First-principles data

| Formula | Symmetry | Method | Remark | Result |
|---|---|---|---|---|
| Ni2Pt7 | P-31m | r2SCAN | - | magnetic moment per formula unit 0.00 μB |
| Y4MnSe7 | Cm | r2SCAN | - | magnetic moment 0.00 μB/formula unit |
| ScCoGa4 | Cmcm | r2SCAN | - | total magnetic moment 0.00 μB/formula unit |
| Hf2TcFe3 | P6_3/mmc | r2SCAN | - | total spin moment 0.00 μB/formula unit |
| ZrPd6Zn | P4/mmm | r2SCAN | - | magnetic moment 0.00 μB/formula unit |
| Mn3Fe5 | Im-3m | PBEsol | another spin order may be lower | magnetic moment 13.58 μB per formula unit |
| CuBe2AlO4 | R-3m | r2SCAN+U | - | M_tot 0.00 μB per formula unit |
| La6Pd13Zn4 | Im-3m | r2SCAN | - | magnetic moment 0.00 μB per formula unit |
| PbV(PO4)2 | C2/m | r2SCAN+U | - | net moment per formula unit 0.00 μB |
| CsRbNiCl5 | Imm2 | optPBE-vdW | another spin order may be lower | total spin moment 1.00 μB per formula unit |
| YSc4O | Cmcm | r2SCAN | - | M_tot 0.00 μB per formula unit |
| Fe5Ga | Cmmm | HSE12 | - | total magnetic moment per formula unit 14.27 μB |
| RhVO4 (rhodium orthovanadate) | Cm | r2SCAN | - | M_tot 0.00 μB per formula unit |
| K3CuS2 | P42/mcm | HSEsol | - | magnetic moment per formula unit 0.00 μB |
| K2PdC2 | P-3m1 | r2SCAN | - | net moment per formula unit 0.00 μB |
| KFe(CN)2 | Cm | r2SCAN | the magnetic order is undecided | magnetic moment 3.0 μB per formula unit |
| LuTcO5 | I-4 | r2SCAN+rVV10 | - | total spin moment 0.00 μB/formula unit |
| W3Mo2Cl15 | R-3 | r2SCAN+U+rVV10 | - | magnetic moment 0.00 μB/formula unit |
| ScRhZrRuTe2 | R3m | PBEsol | - | magnetic moment 0.00 μB/formula unit |
| Sr4ZnO5 | P-3m1 | r2SCAN | - | magnetic moment 0.00 μB/formula unit |
| NaTl2PuCl6 | P2_1/c | r2SCAN+rVV10 | - | total magnetic moment per formula unit 0.00 μB |
| VSbO4Se | P21212 | r2SCAN+U+rVV10 | the magnetic order is undecided | magnetic moment per formula unit 2.00 μB |
| Be5H2Se4 | I-4 | r2SCAN | - | total magnetic moment 0.00 μB per formula unit |
| Ti3WRu4 | Im-3m | r2SCAN | - | net moment 0.00 μB/formula unit |
| LuNbNS | P6_3mc | PBE | - | magnetic moment per formula unit 0.00 μB |
| half-Heusler MgCuBi | F-43m | r2SCAN | - | magnetic moment 0.00 μB/formula unit |
| Sr2Au3Sb | Fmmm | r2SCAN | - | total spin moment per formula unit 0.00 μB |
| Fe2NCl | Pna2_1 | r2SCAN+rVV10 | - | M_tot 0.00 μB per formula unit |
| Mn2CoIn | F-43m | MS-PBEl | doubtful; another spin order may be lower | magnetic moment per formula unit 1.90 μB |
| CuIn4Se6 | P1 | r2SCAN | - | magnetic moment 0.00 μB per formula unit |
| AsNi2GaO6 | R3 | PBEsol | - | total magnetic moment per formula unit 0.00 μ_B |
| Ru3RhB6 | P3m1 | r2SCAN | - | magnetic moment 0.00 μB per formula unit |